DFT-PBE run on SnInKS4 in No. 10 finished: cell volume V (7 atoms) = 193.8 Å³, volume per atom = 27.69 Å³